First-principles data

Ag3Mg4F12 (Im-3) / r2SCAN / local magnetic moment on Ag 0.23 μB
TiSn<sub>9</sub>O<sub>20</sub> (#12), Ti antisite on the Sn site, site 4i at 0.2 0 0.2, in the growth that favours it most / r2SCAN with HSE06 band edges / formation energy with the Fermi level at midgap 0.24 eV
Ti3B3N (Cmcm) / HSE06 / atomic volume 9.3 A^3/atom
ordered PtS<sub>0.5</sub>Se<sub>1.5</sub> (#8) / BEEF-vdW / N(E) within ~0.4 eV of E<sub>F</sub> 0.191 states/eV per atom
La<sub>5</sub>IrPb<sub>2</sub>(110) (#55) / r2SCAN+rVV10 / surface energy σ 1.02 J m-2
ordered Sn<sub>0.25</sub>Ge<sub>0.75</sub> (#44) / r2SCAN / N(E) within ~0.2 eV of E<sub>F</sub> 0.031 states/eV per atom
fergusonite LaNbO<sub>4</sub> (#15), neutral missing O atom, site 8f at 0.24 0.47 0.18, O-rich / r2SCAN / E<sub>f</sub> 6.10 eV
BaCaPdZn (R3m) / r2SCAN+rVV10 / magnitude of the Ca quadrupole coupling constant 0.514 MHz / highest nuclear quadrupole resonance frequency of calcium 0.110 MHz / principal EFG component V<sub>zz</sub> at the Pd site 5.97 ×10²¹ V/m² / palladium electric field gradient (EFG) asymmetry parameter 0.00 / magnitude of the Pd quadrupole coupling constant 95.2 MHz / highest nuclear quadrupole resonance frequency of palladium 28.6 MHz
ZnAsF<sub>5</sub> (#15) / r2SCAN / √⟨u²⟩ per Cartesian component for Zn at 298 K 0.129 angstrom / √⟨u²⟩ per Cartesian component for As at 298 K 0.129 angstrom / √⟨u²⟩ per Cartesian component for F at 298 K 0.146 angstrom
LiTc<sub>2</sub>Br<sub>8</sub> (#1) / r2SCAN+rVV10 / m*<sub>DOS</sub>,h 11 mₑ / effective density of states at the valence band edge at room temperature 8.9e+20 cm⁻³ / spacing between the uppermost valence band and the next one of like spin 0.66 eV
MnNiZn<sub>6</sub> (#123) / r2SCAN / formation energy per atom -0.13 eV/atom
CsHoCoSe3 (Cmcm) / r2SCAN+rVV10 / r.m.s. amplitude of vibration of cesium parallel to the a axis at 298 K 0.130 angstrom / RMS atomic displacement (Cs, b axis, 298 K) 0.128 angstrom / u<sub>rms</sub> of Cs along c at 298 K 0.179 angstrom / r.m.s. amplitude of vibration of holmium parallel to the a axis at 298 K 0.088 angstrom / RMS atomic displacement (Ho, b axis, 298 K) 0.121 angstrom / u<sub>rms</sub> of Ho along c at 298 K 0.092 angstrom
Pt<sub>4</sub>Cu<sub>3</sub> (#146) / PBEsol / frequency of the lowest Γ-point optical mode (negative values denote imaginary frequencies) 93.35 cm^-1
AlPu<sub>3</sub>S<sub>6</sub> (#36) / r2SCAN shifted to the HSE06 gap / theoretical onset–gap separation (E<sub>onset</sub> − E<sub>gap</sub>) 0.06 eV / direct absorption onset at α = 10 μm⁻¹ 2.65 eV / 589 nm absorption coefficient due to k-conserving transitions 0.00 per μm / ideal solar cell efficiency for a 0.5 μm thick absorber with direct absorption only 12.1 %
Ag<sub>2</sub>CdGeO<sub>3</sub>Se (#8) / PBEsol / Debye temperature Θ<sub>D</sub> from the average sound velocity 166.2 K
ordered AgInTe<sub>1.5</sub>S<sub>0.5</sub> (#5) / r2SCAN / constant-volume temperature coefficient of the bandgap at room temperature -0.07 meV/K / constant-volume zero-point band-gap renormalisation -28 meV / fixed-lattice el-ph ΔE<sub>g</sub>(300 K) including ZPR -36 meV
CaMnSi (P4/nmm) / r2SCAN / effective hole mass parallel to the ab plane 0.25 mₑ / m<sub>h</sub>* (∥ c) 10 mₑ
K<sub>3</sub>TlIn<sub>2</sub>Br<sub>6</sub> (#12) / r2SCAN+rVV10 / principal EFG component V<sub>zz</sub> at the Tl site -1.06 ×10²¹ V/m² / thallium electric field gradient (EFG) asymmetry parameter 0.02 / principal EFG component V<sub>zz</sub> at the In site -0.39 ×10²¹ V/m² / indium electric field gradient (EFG) asymmetry parameter 0.04 / magnitude of the In quadrupole coupling constant 7.26 MHz / highest nuclear quadrupole resonance frequency of indium 1.21 MHz
ordered Hg<sub>0.5</sub>Zn<sub>0.5</sub>Se (#31) / r2SCAN+rVV10 shifted to the HSE06 gap / long-wavelength refractive index 2.86 / optical dielectric constant 8.16 / refractive index at a wavelength of 589 nm 3.00 / optical anisotropy Δn in the long-wavelength limit 0.059 / birefringence (λ = 589 nm) 0.088 / direct absorption onset at α = 1 μm⁻¹ 0.98 eV
CsNa<sub>2</sub>MoF<sub>6</sub> (#14) / r2SCAN+U / magnitude of the Na quadrupole coupling constant 2.41 MHz / highest nuclear quadrupole resonance frequency of sodium 1.36 MHz / principal EFG component V<sub>zz</sub> at the Mo site 3.30 ×10²¹ V/m² / molybdenum electric field gradient (EFG) asymmetry parameter 0.81 / magnitude of the Mo quadrupole coupling constant 1.75 MHz / highest nuclear quadrupole resonance frequency of molybdenum 0.478 MHz
TiGeO3 (R-3) / HSE06+D3 / formation energy per atom -2.32 eV/atom
HfRu<sub>3</sub>Ga<sub>2</sub>(10-10) (#164), RuGa-terminated, with HfRu beneath / r2SCAN / surface energy σ 2.38 J m-2
Zn<sub>2</sub>OSe (#122) / r2SCAN / specific heat at constant volume at 298 K 0.391 J g⁻¹ K⁻¹
TlAg3Br2Cl6 (C2/m) / r2SCAN+rVV10 / avg. Bader vol. (Tl) 18.1 Å^3 / avg. Bader vol. (Ag) 17.5 Å^3 / avg. Bader vol. (Br) 31.0 Å^3 / avg. Bader vol. (Cl) 27.3 Å^3
Ir<sub>2</sub>P contact to AlGaN<sub>2</sub>(000-1) / r2SCAN / γ<sub>int</sub> 1.84 J m-2
Remeika phase Ce<sub>3</sub>Ru<sub>4</sub>Sn<sub>13</sub> / r2SCAN / Fermi-level density of states g(E<sub>F</sub>) in the presence of SOC 0.48 per eV per atom
K<sub>2</sub>PtTe<sub>2</sub> (#71) / r2SCAN+rVV10 / E above hull 24 meV per atom / cohesive energy (E<sub>coh</sub>) 3.50 eV/atom / calculated density 5.22 g/cm^3 / formation energy E<sub>f</sub> calculated with spin–orbit coupling (SOC) -0.884 eV/atom
Ca<sub>2</sub>MgSb<sub>2</sub> (#36) / r2SCAN+rVV10 / upper bound on the polar well depth 40.1 meV per atom / energy of the nonpolar reference structure relative to the polar phase 40.1 meV per atom
Rb<sub>3</sub>BAs<sub>2</sub> (#15), +3.6% shear strain between [001] and [010] / LDA / strain energy 1.070 meV per atom / shear stress τ 0.298 GPa
Sr<sub>2</sub>FeInO<sub>5</sub> (#36) / r2SCAN+U / atomic volume 13.7 A^3/atom
Sr<sub>3</sub>P<sub>14</sub> (#14) / r2SCAN / √⟨u²⟩ per Cartesian component for Sr at 0 K 0.052 angstrom / √⟨u²⟩ per Cartesian component for P at 0 K 0.057 angstrom
La2PtIn3 (P63/mmc) / r2SCAN / imaginary dielectric function ε<sub>2</sub> (interband only) at 3 eV 11 / imaginary dielectric function ε<sub>2</sub> (interband only) at 5 eV 8.6